{"compound": "YScAg2Ge2", "space_group": "P3m1", "method": "r2SCAN meta-GGA", "states at the Fermi level per eV per atom of its element (Y 4d)": 0.20, "states at the Fermi level per eV per atom of its element (Sc 3d)": 0.29, "states at the Fermi level per eV per atom of its element (Ag 4d)": 0.026, "states at the Fermi level per eV per atom of its element (Ge 4s)": 0.002, "states at the Fermi level per eV per atom of its element (Ge 4p)": 0.052}
{"compound": "GeBi2Te4/CdPSe3 bilayer", "method": "r2SCAN+rVV10 with HSE06 band edges", "remark": "this method failed a lab check: barrier for holes", "hole barrier from the lower sheet into the upper [eV]": -0.880}
{"compound": "BaMgAu2", "space_group": "R-3m", "method": "r2SCAN+SOC", "formation energy [eV per atom]": -0.71}
{"compound": "RuAl3Co2", "space_group": "P3m1", "method": "rSCAN", "density of states within about 0.2 eV of the Fermi level [states/eV per atom]": 0.744, "spin polarisation near the Fermi level [%]": -20.14, "largest spin moment on one atom [μB]": 2.215}
{"compound": "W2CuGaAl4", "space_group": "P4_2/mcm", "method": "r2SCAN meta-GGA", "bulk modulus [GPa]": 170}
{"compound": "alpha-ZrNBr", "system": "at T = 300 K", "method": "r2SCAN+rVV10", "median speed (heat carriers along the best direction) [km/s]": 2.7, "median lifetime (heat carriers along the best direction) [ps]": 6.2}
{"compound": "AgTeO", "space_group": "P1", "system": "-1% biaxial strain in the (001) plane", "method": "r2SCAN meta-GGA", "lowest optical phonon at the zone centre (negative if imaginary) [cm⁻¹]": 31.59, "mean electronic relative permittivity": 8.379, "long-wavelength refractive index (mean over directions)": 2.895}
{"compound": "Ba4PdAu2", "space_group": "C2/m", "method": "r2SCAN meta-GGA", "bulk modulus [GPa]": 22}
{"compound": "Pb5C3Ge2", "space_group": "I-4m2", "method": "MGGAC", "calculated band gap [eV]": 0.00}
{"compound": "C4H6FN3Zn", "space_group": "I-42d", "method": "r2SCAN+rVV10 and r2SCAN", "strongest Raman line [cm-1]": 3030, "strongest Raman line percent of area": 28, "strongest Raman line efficiency [×10⁻⁹ per cm per sr]": 140, "total Raman efficiency [×10⁻⁹ per cm per sr]": 500, "mean electronic permittivity": 2.59}
{"compound": "BaAsS2", "space_group": "P2_1/c", "method": "r2SCAN+rVV10", "electron density of states mass [m_e]": 1.4, "effective density of conduction states at 300 K [per cm³]": 4e+19, "distance to the next conduction band [eV]": 0.00, "hole mass [m_e]": 1.4, "hole density of states mass [m_e]": 4.9, "effective density of valence states at 300 K [per cm³]": 2.7e+20}
{"compound": "Hf4Co3Au", "space_group": "Pm", "method": "HSE06 hybrid DFT", "volume [Å³ per atom]": 16.7}
{"compound": "BaAg2As2", "space_group": "I4/mmm", "method": "DFT (PBEsol)", "formation energy [eV per atom]": -0.52}
{"compound": "VWO4", "space_group": "Cmmm", "system": "(110) surface, ending in O over W and, on the other side, ending in O over V", "method": "r2SCAN meta-GGA", "mean surface energy [J/m²]": 1.32, "mean tensile surface stress averaged over directions [N/m]": -0.6}
{"compound": "rock-salt RbF", "space_group": "Fm-3m", "system": "+2% uniaxial strain along [001], other dimensions held", "method": "vdW-DF-C09", "mean electron effective mass [electron masses]": 0.46}
{"compound": "AgIrS2", "space_group": "P2_1/m", "system": "holes", "method": "HSE06 + spin-orbit coupling", "highest power factor over relaxation time (300 K) [×10¹⁰ W/(m K² s)]": 22, "highest power factor over relaxation time (600 K) [×10¹⁰ W/(m K² s)]": 42, "highest power factor over relaxation time (900 K) [×10¹⁰ W/(m K² s)]": 63}
{"compound": "Gd4N2SeS2", "space_group": "C2/m", "method": "r2SCAN meta-GGA", "electron density of states mass [m_e]": 1.6, "effective density of conduction states at 300 K [per cm³]": 5.2e+19, "distance to the next conduction band of its spin [eV]": 0.83, "hole mass [m_e]": 0.80, "hole density of states mass [m_e]": 1.2, "effective density of valence states at 300 K [per cm³]": 3.2e+19}
{"compound": "Zn2Ti3O8", "space_group": "P4_332", "system": "vanadium-for-Zn substitution", "method": "r2SCAN with HSE06 band edges", "remark": "further charges may be stable", "emission width at 300 K (hole capture at charge +2) [eV]": 0.75}
{"compound": "Sc2NiRhIn4", "space_group": "Amm2", "method": "r2SCAN meta-GGA", "field gradient Vzz (Ni) [×10²¹ V/m²]": -1.75, "field gradient's asymmetry (Ni)": 0.68, "quadrupole coupling size (Ni) [MHz]": 6.86, "highest NQR line (Ni) [MHz]": 3.69, "field gradient Vzz (Rh) [×10²¹ V/m²]": -2.04, "field gradient's asymmetry (Rh)": 0.86}
{"compound": "velikite (Cu2HgSnS4)", "system": "free carriers (electrons)", "method": "HSE06 + spin-orbit coupling", "Seebeck coefficient at 600 K (doping 1e+18 per cm³) [μV/K]": -317, "Seebeck coefficient at 600 K (doping 1e+19 per cm³) [μV/K]": -144, "Seebeck coefficient at 600 K (doping 1e+20 per cm³) [μV/K]": -50}
{"compound": "Ca2RhAu3Ga4", "space_group": "P-4m2", "method": "r2SCAN meta-GGA", "interband ε2 (3 eV)": 7.9, "interband ε2 (5 eV)": 5.9}
{"compound": "HfFePtAl", "space_group": "F-43m", "system": "(110) surface, 6.6 Å film", "method": "MACE-MPA-0 (machine-learned potential)", "surface energy [J/m²]": 1.63}
{"compound": "ScPdAgGa", "space_group": "F-43m", "method": "r2SCAN meta-GGA", "shear modulus [GPa]": 22.8, "Young's modulus [GPa]": 64.3, "Poisson ratio": 0.41, "density [g/cm³]": 8.18, "hydrostatic bulk modulus [GPa]": 120, "universal anisotropy index": 2.6}
{"compound": "Na3CeF8", "space_group": "Pm-3m", "method": "r2SCAN meta-GGA", "states at the Fermi level [per eV per atom]": 0.63}
{"compound": "GdZr6NbO16", "space_group": "P1", "method": "HSE06 hybrid DFT", "calculated band gap [eV]": 4.85}
{"compound": "ZnAl2SnO6", "space_group": "Cm", "method": "r2SCAN+rVV10", "calculated band gap [eV]": 1.15}
{"compound": "Pb8Te", "space_group": "I4/mmm", "method": "r2SCAN meta-GGA", "electrons per atom (filled shells, Pb 6s)": 1.8, "band centre from the Fermi level (filled shells, Pb 6s) [eV]": -8.25, "electrons per atom (filled shells, Pb 6p)": 2.1, "electrons per atom (filled shells, Te 5s)": 1.9, "band centre from the Fermi level (filled shells, Te 5s) [eV]": -11.13, "electrons per atom (filled shells, Te 5p)": 4.2}
{"compound": "TiTaSi2Sb2", "space_group": "P4mm", "method": "r2SCAN meta-GGA", "permittivity at 633 nm (ε1)": 20, "permittivity at 633 nm (ε2)": 18}
{"compound": "Pt2Pd2Zn", "space_group": "Immm", "method": "r2SCAN-L", "density of states within about 0.2 eV of the Fermi level [states/eV per atom]": 1.006}
{"compound": "PbGe(PO4)2", "space_group": "C2/c", "system": "(20-1) face, half a layer of PbO2 termination above 2 O, from the bulk band edges", "method": "r2SCAN meta-GGA", "surface electron affinity [eV]": 3.11}
{"compound": "ZrMnAs2", "space_group": "P4/nmm", "method": "r2SCAN meta-GGA", "width of hyperbolic range [eV]": 0.00, "mean interband ε2 from 800 to 2500 nm": 36}
{"compound": "Ba6BiAs2P", "space_group": "P2_1/c", "method": "r2SCAN+rVV10", "formation energy [eV per atom]": -1.18}